Simulation summary

Compound & Space group & Case & Functional & Remark & Result \\
\hline
Cs3SeO4H & P-43m, no. 215 & - & revM06 & - & calculated energy gap 4.3 eV \\
Zr5InSn3 & P6_3/mcm, no. 193 & - & r²SCAN & - & PDOS(E_F) of zirconium 4d orbitals per eV per atom of Zr 0.88; PDOS(E_F) of indium 5s orbitals per eV per atom of In 0.010; PDOS(E_F) of indium 5p orbitals per eV per atom of In 0.37; PDOS(E_F) of tin 5s orbitals per eV per atom of Sn 0.011; PDOS(E_F) of tin 5p orbitals per eV per atom of Sn 0.14 \\
MgHgSnS4 & Imma & - & r²SCAN & - & 5d orbital population per Hg atom (occupied states) 9.9; centroid of the occupied Hg 5d PDOS (E_VBM = 0) -6.02 eV; 5s orbital population per Sn atom (occupied states) 1.2; centroid of the occupied Sn 5s PDOS (E_VBM = 0) -7.70 eV; 5p orbital population per Sn atom (occupied states) 2.0; 3p orbital population per S atom (occupied states) 4.9 \\
PbInSbBr6 & P-31c, no. 163 & - & r2SCAN+rVV10 & - & average QTAIM charge of Pb 1.21 e; average QTAIM charge of In 0.79 e; average QTAIM charge of Sb 1.42 e; average QTAIM charge of Br -0.57 e \\
La2Co3NiP4 & P-4m2, no. 115 & - & r²SCAN & metallic, and in good metals electrons carry most of the heat & Pugh ratio (K/G) 1.65; P-wave velocity V_P 6.10 km/s; S-wave velocity V_S 3.53 km/s; average acoustic velocity 3.92 km/s; Debye temperature (Θ_D) 471 K; minimum lattice contribution to the thermal conductivity 1.2 W/(m K) \\
TaPd2Cu2 & C2/m, no. 12 & - & r²SCAN & - & color coordinate L* 78; a* coordinate in CIELAB color space 1; b* 2; chroma in the CIE L*a*b* colour space 3 \\
Cu2In3 & P-3m1, no. 164 & - & r²SCAN & - & lowest optical-branch frequency at the BZ center (negative for an imaginary mode) 66.08 cm-1 \\
In6GaSn2 & C2/m & - & r²SCAN & - & ρλ product along the least favorable axis 11.8 ×10⁻¹⁶ Ω m² \\
CdZnSn2N4 & Pmn2_1, no. 31 & - & HSE06 & - & calculated energy gap 0.8 eV \\
SrCo2Ga5 & Immm & - & r²SCAN & - & mean atomic volume 17 Å³/atom \\
BaPtGe2 & R-3m, no. 166 & - & optB88-vdW & - & DOS within ~0.2 eV of E_F 0.384 states/eV per atom; Fermi velocity averaged over the Fermi surface 5.780 10⁵ m/s \\
Sr2RhPdSn4 & Amm2, no. 38 & - & r²SCAN & - & color coordinate L* 71; a* coordinate in CIELAB color space 2; b* -2; chroma in the CIE L*a*b* colour space 2 \\
MgZrPd2Sb2 & I-42d, no. 122 & - & r2SCAN shifted to the HSE06 gap & - & refractive index extrapolated to infinite wavelength 4.28; electronic dielectric constant 18.3; refractive index at 589 nm 4.46; long-wavelength refractive-index anisotropy 0.001; optical anisotropy Δn (589 nm) 0.174; direct absorption edge (α = 1 μm⁻¹) 0.99 eV \\
AgIn5Se8 & P-42m, no. 111 & holes & r2SCAN + SOC & The undoped crystal's own electrons and holes change the coefficient by 10 μV/K or more up to 10¹⁸ per cm³ at 600 K and up to 10¹⁹ at 900 K, and the second set's often at heavier doping and lower temperature too. Those values, of which some even have their sign reversed, hang on the gap, and on giving electrons and holes the same relaxation time. r2SCAN usually makes a gap too narrow. HSE06 gives these bands a gap of 1.18 eV & Seebeck coefficient S at T = 600 K and doping concentration 1e+18 cm⁻³ 661 uV/K; Seebeck coefficient S at T = 600 K and doping concentration 1e+19 cm⁻³ 538 uV/K; Seebeck coefficient S at T = 600 K and doping concentration 1e+20 cm⁻³ 340 uV/K; Seebeck coefficient S at T = 600 K and doping concentration 1e+21 cm⁻³ 138 uV/K \\
ZnInGaTe4 & I-4, no. 82 & 300 K & r2SCAN+rVV10 & - & phonon frequency at 50% of cumulative κ_lat (grain size 100 nm) 36 cm-1; phonon frequency at 90% of cumulative κ_lat (grain size 100 nm) 66 cm-1 \\
Mg17GaAl11 & Cm, no. 8 & H_i defect & r²SCAN & - & E_bind (single H interstitial) -0.37 eV; effective volume of one added hydrogen atom 2.4 Å^3; change in total magnetic moment of the cell on adding one H atom 0.00 μ_B \\